Calculated properties

| formula | symmetry | functional | calculated direct band gap [eV] | calculated band-gap energy (incl. SOC) [eV] | calculated lowest direct energy gap with spin–orbit effects [eV] |
|---|---|---|---|---|---|
| RbLiPb2Br6 | R3 | HSE06 | 3.62 | 2.47 | 2.52 |
| sodium cerium magnesium selenide (Na2CeMgSe4) | P2/m, monoclinic | HSE06 | 1.89 | 1.71 | 1.77 |